Calculated properties

compound	symmetry	observed	method	result
tetragonal Sn2GeO4	P42/mbc, no. 135	-	r2SCAN	elastic shear modulus 17 GPa; elastic modulus (E) 47 GPa
orthorhombic Y5SbSe4	Immm, no. 71	-	r2SCAN+rVV10	elastic shear modulus 39.4 GPa; elastic modulus (E) 102 GPa; Poisson ratio (ν) 0.29; density ρ 5.90 g/cc; bulk modulus B 81.4 GPa; universal anisotropy index A^U 3.0
Y4NiPt3	Pm	-	r2SCAN	elastic shear modulus 31.4 GPa; elastic modulus (E) 85.4 GPa; Poisson ratio (ν) 0.36; density ρ 9.58 g/cc; bulk modulus B 100 GPa; universal anisotropy index A^U 0.76
tetragonal Au2PtPd3	P4/mmm, no. 123	-	r2SCAN	elastic shear modulus 49.7 GPa; elastic modulus (E) 137 GPa; Poisson ratio (ν) 0.38; density ρ 15.9 g/cc; bulk modulus B 186 GPa; universal anisotropy index A^U 0.84
orthorhombic TlP5	Pmc21, no. 26	-	r2SCAN	elastic shear modulus 14.3 GPa; elastic modulus (E) 35.8 GPa; Poisson ratio (ν) 0.25; density ρ 4.18 g/cc; bulk modulus B 19.3 GPa; universal anisotropy index A^U 5.6
CsNbB2O6	Pmn21	-	r2SCAN	elastic shear modulus 27 GPa; elastic modulus (E) 71 GPa
tetragonal Ga7MgSr2	P-4m2, no. 115	-	r2SCAN	elastic shear modulus 35.4 GPa; elastic modulus (E) 87.2 GPa; Poisson ratio (ν) 0.23; density ρ 5.33 g/cc; bulk modulus B 54.2 GPa; universal anisotropy index A^U 0.17
trigonal Zn2Ni2Ca3As4	P-3m1, no. 164	-	r2SCAN	elastic shear modulus 40.8 GPa; elastic modulus (E) 103 GPa; Poisson ratio (ν) 0.27; density ρ 5.07 g/cc; bulk modulus B 72.1 GPa; universal anisotropy index A^U 0.29
tetragonal TiDyGe	P4/nmm, no. 129	-	r2SCAN	elastic shear modulus 60 GPa; elastic modulus (E) 148 GPa
PaV2Si2C	P4/mmm	-	PBEsol	elastic shear modulus 136 GPa; elastic modulus (E) 334 GPa
rhombohedral Sn4CaTe5	R-3m, no. 166	-	r2SCAN+rVV10	elastic shear modulus 29 GPa; elastic modulus (E) 72 GPa
rhombohedral Pt2RhRuLa6	R3, no. 146	-	r2SCAN	elastic shear modulus 16.0 GPa; elastic modulus (E) 42.6 GPa; Poisson ratio (ν) 0.33; density ρ 7.79 g/cc; bulk modulus B 41.9 GPa; universal anisotropy index A^U 0.16
monoclinic Mo2Pr2C3	P21/c, no. 14	-	r2SCAN	elastic shear modulus 65.2 GPa; elastic modulus (E) 171 GPa; Poisson ratio (ν) 0.31; density ρ 7.52 g/cc; bulk modulus B 151 GPa; universal anisotropy index A^U 0.36
tetragonal ZrScAsP	P4/mmm, no. 123	-	r2SCAN	elastic shear modulus 74.7 GPa; elastic modulus (E) 185 GPa; Poisson ratio (ν) 0.24; density ρ 5.18 g/cc; bulk modulus B 117 GPa; universal anisotropy index A^U 0.71
triclinic Pd13Ni2	P-1, no. 2	-	r2SCAN	elastic shear modulus 57.7 GPa; elastic modulus (E) 156 GPa; Poisson ratio (ν) 0.36; density ρ 11.4 g/cc; bulk modulus B 181 GPa; universal anisotropy index A^U 0.87
monoclinic Au2SbS2	C2/m, no. 12	-	r2SCAN+rVV10	elastic shear modulus 6.9 GPa; elastic modulus (E) 19.2 GPa; Poisson ratio (ν) 0.40; density ρ 7.95 g/cc; bulk modulus B 30.0 GPa; universal anisotropy index A^U 7.6
rhombohedral Ta6C5	R-3m, no. 166	-	r2SCAN+D4	elastic shear modulus 204 GPa; elastic modulus (E) 505 GPa
monoclinic MoCaO3	P21/c, no. 14	MoCaO3 (perovskite type, Pnma): density 5.171 g/cm³ (X-ray cell volume)	r2SCAN+U	elastic shear modulus 85.8 GPa; elastic modulus (E) 222 GPa; Poisson ratio (ν) 0.29; density ρ 5.10 g/cc; bulk modulus B 179 GPa; universal anisotropy index A^U 0.50
La3RhPt2In3	P-62m	-	r2SCAN	elastic shear modulus 29.5 GPa; elastic modulus (E) 80.0 GPa; Poisson ratio (ν) 0.35; density ρ 9.71 g/cc; bulk modulus B 91.1 GPa; universal anisotropy index A^U 0.72
orthorhombic Zn3Ni2Sr	Cmcm, no. 63	-	r2SCAN	elastic shear modulus 30.3 GPa; elastic modulus (E) 81.1 GPa; Poisson ratio (ν) 0.34; density ρ 6.59 g/cc; bulk modulus B 80.7 GPa; universal anisotropy index A^U 1.9
LiCuO	I4/mmm	-	r2SCAN	elastic shear modulus 35.7 GPa; elastic modulus (E) 93.2 GPa; Poisson ratio (ν) 0.31; density ρ 4.26 g/cc; bulk modulus B 77.7 GPa; universal anisotropy index A^U 0.98
orthorhombic Ga2Ag4Ba	Cmmm, no. 65	-	r2SCAN	elastic shear modulus 24 GPa; elastic modulus (E) 65 GPa
rhombohedral InZn2SbO6	R3, no. 146	-	r2SCAN	elastic shear modulus 73.7 GPa; elastic modulus (E) 195 GPa; Poisson ratio (ν) 0.32; density ρ 6.79 g/cc; bulk modulus B 182 GPa; universal anisotropy index A^U 0.14
hexagonal Cu9Mn3La2As7	P-6, no. 174	-	r2SCAN	elastic shear modulus 46.3 GPa; elastic modulus (E) 120 GPa; Poisson ratio (ν) 0.30; density ρ 7.47 g/cc; bulk modulus B 101 GPa; universal anisotropy index A^U 0.08
hexagonal CaAs	P63/mmc, no. 194	-	r2SCAN+rVV10	elastic shear modulus 34.8 GPa; elastic modulus (E) 85.8 GPa; Poisson ratio (ν) 0.23; density ρ 3.71 g/cc; bulk modulus B 53.9 GPa; universal anisotropy index A^U 0.14
orthorhombic PtRb2As2	Cmcm, no. 63	-	r2SCAN+rVV10	elastic shear modulus 12.2 GPa; elastic modulus (E) 31.2 GPa; Poisson ratio (ν) 0.29; density ρ 5.73 g/cc; bulk modulus B 23.9 GPa; universal anisotropy index A^U 0.68
rhombohedral BaZnC2O6	R-3, no. 148	-	r2SCAN	elastic shear modulus 27 GPa; elastic modulus (E) 72 GPa
tetragonal GaCuI4	I-4, no. 82	-	r2SCAN+rVV10	elastic shear modulus 9.6 GPa; elastic modulus (E) 23.6 GPa; Poisson ratio (ν) 0.23; density ρ 5.04 g/cc; bulk modulus B 13.8 GPa; universal anisotropy index A^U 1.5
rhombohedral ordered MgTe0.25Se0.75	R-3m, no. 166	-	r2SCAN+rVV10	elastic shear modulus 44 GPa; elastic modulus (E) 106 GPa
Cs2CaTa6Cl18	R-3	-	r2SCAN	elastic shear modulus 14.4 GPa; elastic modulus (E) 35.7 GPa; Poisson ratio (ν) 0.24; density ρ 4.97 g/cc; bulk modulus B 22.5 GPa; universal anisotropy index A^U 0.52
cubic Rh6Nb2B	Fm-3m, no. 225	-	r2SCAN	elastic shear modulus 109 GPa; elastic modulus (E) 288 GPa; Poisson ratio (ν) 0.32; density ρ 10.9 g/cc; bulk modulus B 267 GPa; universal anisotropy index A^U 0.01
orthorhombic AlMg2Y2LiB12	Pmc21, no. 26	-	r2SCAN	elastic shear modulus 153 GPa; elastic modulus (E) 351 GPa